| crystal | symmetry | system | method | result |
|---|---|---|---|---|
| Pt$_{5}$Cu$_{4}$Al intermetallic | P4/mmm | - | r2SCAN | DOS(E$_{F}$) (with SOC) 0.45 per eV per atom; cohesive energy including spin-orbit coupling 4.84 eV atom⁻¹ |
| UPS | P4/nmm | S-site Sb, with 25% antimony | PBEsol | a-axis lattice constant 3.849 Å; c-axis length 7.707 Å; ⟨d⟩ from the doped site to its 5 NNs 2.935 Å; ΔV$_{atom}$/V$_{atom}$ 6.602 % |
| lithium silver oxide (LiAgO) | I4/mmm | - | r2SCAN | electron band mass 0.70 m_0 |
| Mg$_{3}$Pd$_{3}$Ga$_{2}$ intermetallic | Cmcm | - | r2SCAN | plasma energy ħω_p 5.38 eV; root-mean-square Fermi velocity 7.80 ×10⁵ m/s; ρ$_{0}$ × λ 14.1 ×10⁻¹⁶ Ω m²; min. plasma freq. 4.40 eV; largest principal value of ω$_{p}$ 6.35 eV; product of resistivity and electron mean free path along the most favourable axis 10.3 ×10⁻¹⁶ Ω m² |
| Ba3In2O5Se | P4/mmm | - | HSE06 | lowest optical phonon frequency at Γ (imaginary shown as negative) 45.04 cm-1 |
| Y$_{2}$O$_{2}$(O$_{2}$) | C2/m | O-site Cl, Wyck. 4i, x/a = 0.41, y/b = 0, z/c = 0.56 | r2SCAN with HSE06 band edges | trap level E$_{t}$ − E$_{v}$ (0/+) 2.08 eV; trap depth E$_{c}$ − E$_{t}$ (0/+) 3.66 eV; trap level E$_{t}$ − E$_{v}$ (-/0) 2.61 eV; trap depth E$_{c}$ − E$_{t}$ (-/0) 3.13 eV |
| ScPd | Pm-3m | - | G0W0 from r2SCAN | hot-electron lifetime at 2 eV (G0W0) 3.4 fs; inelastic mean free path (IMFP) of 2 eV electrons from G₀W₀ 1.2 nm; inelastic mean free path (IMFP) of 5 eV electrons from G₀W₀ 0.5 nm; hot-hole lifetime at 2 eV (G0W0) 4.6 fs; inelastic scattering length of holes at 2 eV in the G0W0 approximation 3.3 nm |
| Fm-3m Al(110) on C2/m ZnV2O6(001) | - | - | r2SCAN+rVV10 | shortest distance across the interface 1.78 Å; interface dipole Δ -0.323 eV |
| Cs$_{2}$MoC$_{2}$O$_{4}$S$_{5}$ | Pna2$_{1}$ | - | r2SCAN shifted to the HSE06 gap | n$_{∞}$ 2.00; electronic part of the relative permittivity (ε$_{el}$) 3.99; refractive index n (λ = 589 nm) 2.12; birefringence Δn at long wavelengths 0.077; 589 nm birefringence 0.090; photon energy at which the direct absorption coefficient reaches 1 μm⁻¹ 2.48 eV |
| rubidium cerium zinc fluoride (Rb$_{2}$CeZn$_{3}$F$_{12}$) | R$\bar{3}$m | - | r2SCAN with spin–orbit coupling | valence-band spin splitting 0.00 meV; valence-band spin-splitting constant 0.00 eV Å; spin-splitting energy ΔE (CB) 0.00 meV; conduction-band spin-splitting constant α 0.00 eV Å |
| Mg14NiCoO16 | Pmmm | - | r2SCAN+U shifted to the HSE06 gap | refractive index n along [100] at λ = 589 nm 1.77; refractive index along the b axis at 589 nm 1.77; refractive index n in the crystallographic c direction at λ = 589 nm 1.75 |
| Y2NiRhGa4 | Amm2 | - | r2SCAN | mean atoms-in-molecules (AIM) charge on Y 1.67 e; mean atoms-in-molecules (AIM) charge on Ni -0.85 e; mean atoms-in-molecules (AIM) charge on Rh -1.34 e; mean atoms-in-molecules (AIM) charge on Ga -0.28 e |